{"compound": "PaNpO4", "space_group": "P4/mmm", "method": "DFT (r2SCAN)", "magnetic moment per atom [Bohr magnetons per atom]": 0.67}